Ca2LaAg2Al7 [R-3m] was studied in r2SCAN meta-GGA, where its G equals 49.1 GPa, its elastic modulus (E) equals 120 GPa, its ν equals 0.23, its ρ equals 4.21 g/cm³, its bulk modulus (K) equals 73.6 GPa and its elastic anisotropy (universal index) equals 0.03.

Rb₂PuI₂Br₄ [C2/m] was studied in r2SCAN+rVV10, where its effective mass of holes at 21° to the ab-plane normal equals 1.1 m_0 and its hole eff. mass (b direction) equals 4.6 m_0.